First-principles data

Compound & Space group & Theory & Remark & Energy above the ground-state hull [meV atom⁻¹] & ρ$_{calc}$ [g/cm3] \\
\hline
Rb$_2$NaHoF$_6$ & I4/m, #87 & r2SCAN meta-GGA & 4f levels left out & 0.0 & 4.61 \\